At the r2SCAN level, Zr$_6$AuSb$_2$ (No. 189) shows a Fermi-level density of states of 0.61 per eV per atom.